First-principles data

[r²SCAN+rVV10] InAs(110)/InOF(101) interface: work of separation = 0.87 J/m², d_min (film–substrate) = 2.17 Å, interface dipole = -0.16 eV
[DFT (PBEsol)] monoclinic Sc₃Ag₃Te₂Se₄ (No. 12): calculated E_gap = 0.22 eV
[r²SCAN+rVV10] Cs4OCl2 (C2/m): volume per atom = 34.6 Å³/atom
[r2SCAN meta-GGA] monoclinic KHPO₃F (No. 4): average K Bader charge = 0.90 e, average H Bader charge = 0.67 e, average P Bader charge = 3.87 e, average O Bader charge = -1.53 e, average F Bader charge = -0.85 e
[PET-OMAD-S+D3(BJ) (machine-learned potential)] trigonal MgZn₃S₃Te (No. 156): lowest optical-branch frequency at the BZ center (negative for an imaginary mode) = 35.75 cm^-1, κl,avg (300 K) = 5.085 W/(m·K), κ_lat ⊥ c at 300 K = 6.180 W/(m·K), lattice thermal conductivity κL along c at 300 K = 2.895 W/(m·K), directionally averaged lattice thermal conductivity at 300 K without isotope scattering = 5.285 W/(m·K)
[r2SCAN meta-GGA] orthorhombic YMn₂GaC (yttrium manganese gallium carbide) (No. 63): mean Bader basin volume V_Bader of Y = 14.7 Å3, mean Bader basin volume V_Bader of Mn = 13.6 Å3, mean Bader basin volume V_Bader of Ga = 18.7 Å3, mean Bader basin volume V_Bader of C = 15.5 Å3
[r²SCAN+rVV10] monoclinic C₁₄H₁₀Br₂Cu₂N₄ (No. 15): VB1–VB2 splitting = 0.00 eV
[r2SCAN meta-GGA] tetragonal intermetallic TiNbMn₂ (No. 123): mean Bader basin volume V_Bader of Ti = 9.9 Å3, mean Bader basin volume V_Bader of Nb = 14.6 Å3, mean Bader basin volume V_Bader of Mn = 15.2 Å3
[r2SCAN meta-GGA] hexagonal YCuGe (yttrium copper germanide) (No. 194): unscreened plasma frequency = 2.6 eV, rms Fermi velocity √⟨v_F²⟩ = 0.37 ×10⁶ m/s, N(EF) for both spins = 0.37 per eV per atom, dimensionless electron–phonon coupling (EPC) strength λ = 0.34, transport EPC parameter = 0.36, median phonon energy weighted by α_tr²F(ω)/ω = 15 meV
[r2SCAN meta-GGA] rock-salt zirconium mononitride (No. 225), neutral hydrogen in an interstitial position (Hᵢ), periodic cell with 32 atoms: maximum host-atom displacement Δr_max = 0.141 Å
[r2SCAN meta-GGA] trigonal In₅AlP₄As₂ (No. 156), +1.6% equibiaxial strain in (0001): lowest optical-branch frequency at the BZ center (negative for an imaginary mode) = 33.63 cm^-1
[r²SCAN+rVV10] Cs2Ac2US6 (C2/m): conduction-band density-of-states effective mass = 9.3 m0, Nc at 300 K = 7.1e+20 per cm³, energy separation to the next conduction band of the same spin = 0.00 eV, separation between the spin-up and spin-down conduction band minima = 0.74 eV, hole effective mass = 8.4 m0, hole DOS effective mass = 7.3 m0
[r²SCAN+rVV10] monoclinic CsAcSnSe₃ (cesium actinium tin selenide) (No. 11): VBM-referenced center of mass of the occupied Sn 5s partial DOS = -5.89 eV, 5p orbital population per Sn atom (occupied states) = 2.0, 4p orbital population per Se atom (occupied states) = 4.7, VBM-referenced center of mass of the occupied Se 4p partial DOS = -1.83 eV
[r2SCAN meta-GGA] tetragonal Cs₂RbPdF₆ (cesium rubidium palladium fluoride) (No. 139): conduction-band density-of-states effective mass = 17 m0, Nc at 300 K = 1.8e+21 per cm³, energy separation to the next conduction band of the same spin = 0.50 eV, hole DOS effective mass = 27 m0, Nv at 300 K = 3.5e+21 per cm³, energy offset ΔE to the next same-spin valence band = 1.19 eV
[r2SCAN meta-GGA] rhombohedral Y₃Mg₂TiS₈ (yttrium magnesium titanium sulfide) (No. 166), (0001)-oriented surface, a half-occupied layer of Ti termination above Mg: surface relaxation Δz of the outer Ti atoms (relative to the slab center, outward positive) = -0.51 Å
[r2SCAN meta-GGA] tetragonal intermetallic Ti₅Mn₄In (No. 123): mass per unit volume = 6.48 g/cc
[r2SCAN meta-GGA] cubic SrAlF₆ (strontium aluminum fluoride) (No. 225): absorption cross section per unit volume of a small sphere in water from 400 to 700 nm = 3.6 μm²/μm³, absorption cross section per unit volume of a small sphere in water from 700 to 1350 nm = 1.3 μm²/μm³
[r²SCAN+rVV10] monoclinic Rb₂LiUSe₄ (rubidium lithium uranium selenide) (No. 10): conduction-band density-of-states effective mass = 9.7 m0, Nc at 300 K = 7.6e+20 per cm³, energy separation to the next conduction band of the same spin = 0.00 eV, hole effective mass = 2.2 m0, hole DOS effective mass = 4.3 m0, Nv at 300 K = 2.3e+20 per cm³
[r2SCAN meta-GGA] tetragonal intermetallic FrIn₃ (No. 119): mean Bader basin volume V_Bader of Fr = 44.3 Å3, mean Bader basin volume V_Bader of In = 33.9 Å3
[r2SCAN meta-GGA] cubic Mn₃CoGe (manganese cobalt germanide) (No. 198): volume per atom = 13.4 Å³/atom
[PBEsol+DMFT] WC-type molybdenum monocarbide, -2% uniaxial deformation along [11̄00]: largest local d moment surviving at long times in the paramagnet = 0.060 μB, largest instantaneous d-shell magnetic moment = 1.702 μB, effective mass enhancement = 1.061
[vdW-DF-cx] tetragonal YZrGe (yttrium zirconium germanide) (No. 129), (100)-oriented surface, d_slab = 8.3 Å: electronic DOS in a window of about ±0.2 eV centered on the Fermi energy = 1.042 states/eV per atom
[r2SCAN meta-GGA] orthorhombic intermetallic LaZrCu (No. 63): 3d orbital population per Cu atom (occupied states) = 9.6, occupied Cu 3d band centre relative to EF = -3.35 eV
[HSE06 with spin–orbit coupling] AlGaAs (68.75% Al)/Al₀.₃₁₂₅Ga₀.₆₈₇₅As₀.₈₁₂₅P₀.₁₈₇₅ heterostructure, pseudomorphic on GaAs(110): ΔEc (second layer relative to the first layer) = 0.039 eV, ΔEv (first layer relative to the second layer) = -0.152 eV, calculated bandgap of the first layer = 1.950 eV, calculated bandgap of the second layer = 1.836 eV